Calculated properties

Q: What does r2SCAN give for LaNbB₄ (P6/mmm)?
A: The real part of the dielectric constant at a wavelength of 633 nm is 2.7 and the imaginary dielectric function ε2(633 nm) is 24.

Task: estimate the r2SCAN result for Pd₂Au₂Zn₅ (P1̄).
Answer: real part of the dielectric constant at a wavelength of 633 nm -14 and imaginary dielectric function ε2(633 nm) 12

Task: estimate the r2SCAN result for Y2NbIr4Ge3 (P-4m2).
Answer: real part of the dielectric constant at a wavelength of 633 nm 8.1 and imaginary dielectric function ε2(633 nm) 15

Q: What does r2SCAN give for Cu₄AgSn (F4̄3m)?
A: The real part of the dielectric constant at a wavelength of 633 nm is -15 and the imaginary dielectric function ε2(633 nm) is 22.

Task: estimate the r²SCAN+rVV10 result for La₆AuS₅ (C2/m).
Answer: real part of the dielectric constant at a wavelength of 633 nm -4.2 and imaginary dielectric function ε2(633 nm) 4.2

Q: What does r2SCAN give for La₃CuZn₃ (Imm2)?
A: The real part of the dielectric constant at a wavelength of 633 nm is -12 and the imaginary dielectric function ε2(633 nm) is 16.

Q: What does r2SCAN give for Zr₄Rh₂N (Fd3̄m)?
A: The imaginary dielectric function ε2(633 nm) is 18.

Q: What does r2SCAN give for Pd7Cu2Au3 (Fmmm)?
A: The real part of the dielectric constant at a wavelength of 633 nm is -11 and the imaginary dielectric function ε2(633 nm) is 17.

Q: What does r2SCAN give for Ba₂Mg₃Ag (R3̄m)?
A: The real part of the dielectric constant at a wavelength of 633 nm is -13 and the imaginary dielectric function ε2(633 nm) is 11.

Task: estimate the r2SCAN result for La₂Pd₃Zn₂ (C2/m).
Answer: real part of the dielectric constant at a wavelength of 633 nm -1.6 and imaginary dielectric function ε2(633 nm) 14

Task: estimate the r2SCAN result for Sc3HgO (Pm-3m).
Answer: real part of the dielectric constant at a wavelength of 633 nm 5.0 and imaginary dielectric function ε2(633 nm) 33

Task: estimate the r2SCAN result for HfNbMo6 (Amm2).
Answer: real part of the dielectric constant at a wavelength of 633 nm -2.5 and imaginary dielectric function ε2(633 nm) 27

Task: estimate the r2SCAN result for MnNi₄In (F4̄3m).
Answer: real part of the dielectric constant at a wavelength of 633 nm -7.1 and imaginary dielectric function ε2(633 nm) 18

Q: What does r2SCAN give for Ta2Ru5GaB2 (P4/mbm)?
A: The real part of the dielectric constant at a wavelength of 633 nm is 18 and the imaginary dielectric function ε2(633 nm) is 23.

Task: estimate the r2SCAN result for Ta₄ZnGa (P4/mcc).
Answer: real part of the dielectric constant at a wavelength of 633 nm 6.5 and imaginary dielectric function ε2(633 nm) 23

Task: estimate the r2SCAN result for Ti₁₀PtSb₅ (I422).
Answer: real part of the dielectric constant at a wavelength of 633 nm -0.84 and imaginary dielectric function ε2(633 nm) 14

Q: What does r2SCAN give for Zr₄PdC₂ (Cmcm)?
A: The real part of the dielectric constant at a wavelength of 633 nm is 0.96 and the imaginary dielectric function ε2(633 nm) is 13.

Task: estimate the r2SCAN result for LaZn2 (Imma).
Answer: real part of the dielectric constant at a wavelength of 633 nm -3.7 and imaginary dielectric function ε2(633 nm) 23

Task: estimate the r2SCAN result for half-Heusler MgNiBi.
Answer: real part of the dielectric constant at a wavelength of 633 nm 0.26 and imaginary dielectric function ε2(633 nm) 4.2

Q: What does r²SCAN+rVV10 give for Ca₂YScTe₄ (P2/m)?
A: The real part of the dielectric constant at a wavelength of 633 nm is 2.7 and the imaginary dielectric function ε2(633 nm) is 2.0.

Task: estimate the r2SCAN result for Sc3Ru2Cu (P4/mmm).
Answer: real part of the dielectric constant at a wavelength of 633 nm 2.9 and imaginary dielectric function ε2(633 nm) 13

Task: estimate the r2SCAN result for MgZrGe (Pnma).
Answer: real part of the dielectric constant at a wavelength of 633 nm 4.9 and imaginary dielectric function ε2(633 nm) 18

Q: What does r2SCAN give for La₃Ru₂B₂N₃ (I4/mmm)?
A: The real part of the dielectric constant at a wavelength of 633 nm is 3.6 and the imaginary dielectric function ε2(633 nm) is 10.

Q: What does r2SCAN give for BaAgGe2 (Cmcm)?
A: The real part of the dielectric constant at a wavelength of 633 nm is 0.60 and the imaginary dielectric function ε2(633 nm) is 9.5.

Q: What does r2SCAN give for Sc₂Ni₂Pt (P4/mbm)?
A: The real part of the dielectric constant at a wavelength of 633 nm is -7.0 and the imaginary dielectric function ε2(633 nm) is 23.

Q: What does r2SCAN give for Ba₃Ir₂Si₄ (C2/m)?
A: The real part of the dielectric constant at a wavelength of 633 nm is 0.46 and the imaginary dielectric function ε2(633 nm) is 7.8.

Q: What does r2SCAN give for YNiIr₂Si₂ (Imma)?
A: The real part of the dielectric constant at a wavelength of 633 nm is 1.1 and the imaginary dielectric function ε2(633 nm) is 18.

Q: What does r2SCAN give for Mg₄RhPdSi₂ (P6̄m2)?
A: The real part of the dielectric constant at a wavelength of 633 nm is 2.4 and the imaginary dielectric function ε2(633 nm) is 19.

Q: What does r2SCAN give for Nb₁₂InAl₃ (Pmmm)?
A: The real part of the dielectric constant at a wavelength of 633 nm is -1.8 and the imaginary dielectric function ε2(633 nm) is 27.

Q: What does r2SCAN give for Sr₂Pd₆As₃ (P6̄2m)?
A: The real part of the dielectric constant at a wavelength of 633 nm is 1.9 and the imaginary dielectric function ε2(633 nm) is 19.

Q: What does r2SCAN give for YMg₂Au₄In (R3̄m)?
A: The real part of the dielectric constant at a wavelength of 633 nm is -10 and the imaginary dielectric function ε2(633 nm) is 17.

Q: What does r2SCAN give for La3Pd4Cu2 (C2/m)?
A: The real part of the dielectric constant at a wavelength of 633 nm is 6.2 and the imaginary dielectric function ε2(633 nm) is 15.